[r²SCAN] monoclinic Ca₂PdRuO₆ (space group C2/m, No. 12): N(EF) = 0.11 per eV per atom
[r²SCAN+rVV10] SrSbAs (space group Cmm2): N(EF) = 0.26 per eV per atom
[r²SCAN] monoclinic SrPt₄Sb₆ (space group C2/c, No. 15): N(EF) = 0.009 per eV per atom
[r²SCAN] Ca9In4N (space group I4/m): N(EF) = 0.78 per eV per atom
[r²SCAN+rVV10] rhombohedral La₈Sb₄AsSe₃ (space group R-3m, No. 166): N(EF) = 0.40 per eV per atom
[r²SCAN] tetragonal PrNi₉Si₂ (space group I4₁/amd, No. 141): N(EF) = 0.58 per eV per atom
[r²SCAN] tetragonal Nb₅GaB₂ (space group I4/mcm, No. 140): N(EF) = 0.48 per eV per atom
[r²SCAN] hexagonal MgTa₂N₃ (space group P6₃/mcm, No. 193): N(EF) = 0.004 per eV per atom